Simulation summary

1. C16H6Cu2N16 (No. 14): r2SCAN+rVV10 shifted to the HSE06 gap RI at 589 nm (along b) 1.81, refractive index at 589 nm at 32° to the c axis 1.92, real part of the refractive index at 589 nm with the electric field 54° off the a axis 2.07
2. ScZr4S8 (R-3m): r²SCAN modulus of elasticity in shear 44.8 GPa, Young's modulus of elasticity 110 GPa, negative ratio of transverse to axial strain 0.22, density ρ 3.99 g/cm³, incompressibility K 64.2 GPa, elastic anisotropy index Aᵁ 0.53
3. SiTeCl (C2/m): r2SCAN+rVV10 electron mass parallel to the b-axis 0.32 m_0, c-axis electron effective mass 0.45 m_0, m_e* (⊥ bc) 14 m_0
4. AlRhTi2 (No. 139): r²SCAN reflectance at 450 nm 51 %, reflectance at 550 nm 50 %, reflectance at 633 nm 52 %, reflectance at 650 nm 53 %
5. HfBaP2 (No. 166): r2SCAN+SOC electronic DOS in a window of about ±0.2 eV centered on the Fermi energy 0.126 states/eV per atom
6. K2CoO6H6 (No. 148): r2SCAN+U density of states effective mass for electrons 17 m_0, N_c at room temperature 1.8e+21 per cm³, energy separation to the next conduction band of the same spin 0.16 eV, hole mass 48 m_0, m*_DOS,h 32 m_0, valence band effective density of states N_v at room temperature 4.6e+21 per cm³
7. CaBeP (P63/mmc): r²SCAN magnetic moment 0.00 Bohr magnetons per atom
8. V2Sc2O7 (No. 2): r2SCAN+U (remark: without LO-TO splitting) highest Γ-point phonon frequency 809 1/cm